r2SCAN+rVV10 run on orthorhombic ScAlN2(110)/cubic NiAl(110) interface (remark: this method missed its lab check) finished: electronic permittivity of the film along the normal = 5.37
r2SCAN+rVV10 run on Fd-3m MgAl2O4(100) on Fm-3m Ag(100) (remark: this method missed its lab check) finished: electronic permittivity of the film along the normal = 2.94